Crystal & Space group & Case & Functional & Remark & Result \\
\hline
Ti$_3$Ni$_2$Ga & P4/mmm, tetragonal & - & HSE06 & - & calculated band gap 0.0 eV \\
C16H14I2N2 & P21/c & - & r²SCAN+rVV10 & - & formation energy 0.1 eV per atom \\
PbCuF$_6$ & P-1, triclinic & - & r2SCAN & - & electron density of states mass 1.7 m_e; effective density of conduction states at 300 K 5.3e+19 per cm³; distance to the next conduction band of its spin 1.75 eV; distance to the conduction bottom of the other spin 0.18 eV; hole mass 5.2 m_e; hole density of states mass 4.2 m_e \\
α-BaZrF$_6$ & - & - & r2SCAN & - & rms displacement along one axis at 298 K (Ba) 0.113 Å; rms displacement along one axis at 298 K (Zr) 0.101 Å; rms displacement along one axis at 298 K (F) 0.128 Å \\
RbPmMo2O8 & P-3m1 & - & r²SCAN shifted to the HSE06 gap & - & refractive index at long wavelengths 1.77; electronic permittivity 3.14; refractive index at 589 nm 1.81; birefringence at long wavelengths 0.044; birefringence at 589 nm 0.046; Abbe number 30 \\
KCu$_4$AsS$_4$ & P2$_1$, monoclinic & - & r2SCAN & - & electron density of states mass 1.5 m_e; effective density of conduction states at 300 K 4.8e+19 per cm³; distance to the next conduction band 0.24 eV; hole mass 2.0 m_e; hole density of states mass 2.8 m_e; effective density of valence states at 300 K 1.2e+20 per cm³ \\
ScHf3N4 & R-3m & - & r²SCAN with the coupling to phonons & - & Sommerfeld coefficient γ in r2SCAN 8.61 mJ/(mol K²) \\
CuV$_2$S$_4$ & Fd-3m, cubic & (110) surface, outermost layer CuVS$_2$, subsurface S & r2SCAN & - & work function 5.5 eV \\
CrFeCoSn & F-43m, cubic & - & PET-OMat-S (machine-learned potential) & - & lowest optical phonon at the zone centre (negative if imaginary) 197.2 cm⁻¹ \\
orthorhombic Cu₃PSe₂S₂ & No. 31 & erbium at the copper position, 2a (0, 0.17, 0) & r²SCAN with HSE06 band edges & further charges may be stable & unpaired electrons outside 4f shells (charge +2) 0.00; unpaired electrons outside 4f shells (charge +1) 1; unpaired electrons outside 4f shells (charge 0) 0.00 \\
Th$_4$AgHg & I422, tetragonal & - & r²SCAN+rVV10 & - & density 12.09 g/cm³; energy above competing phases 17 meV/atom; cohesive energy 5.02 eV/atom; states at Fermi level 1.38 per eV per atom \\
MgHf$_3$Co$_4$ & R-3m, rhombohedral & - & r2SCAN & - & volume 15 Å³ per atom \\
Y$_2$MgPtO$_6$ & P2$_1$/c, monoclinic & n-type conduction & r²SCAN + SOC & - & Seebeck coefficient at 300 K (doping 1e+18 per cm³) -687 μV/K; Seebeck coefficient at 300 K (doping 1e+19 per cm³) -489 μV/K; Seebeck coefficient at 300 K (doping 1e+20 per cm³) -295 μV/K; Seebeck coefficient at 300 K (doping 1e+21 per cm³) -123 μV/K \\
Ti4Ta2Al3N3 & C2/c & - & r2SCAN & - & resistivity times mean free path along worst axis 78.8 ×10⁻¹⁶ Ω m² \\
RhCo$_3$ & P-6m2, hexagonal & under uniaxial strain of -0.5% in the [0001] direction & r²SCAN+rVV10 & - & net magnetic moment 1.5 μB per atom \\
Ba(NO$_3$)Cl & Pnma, orthorhombic & K substituting for Ba (KBa) & r²SCAN with HSE06 band edges & further charges may be stable & transition level above valence band (0/-1) 1.80 eV; transition level below conduction band (0/-1) 3.10 eV \\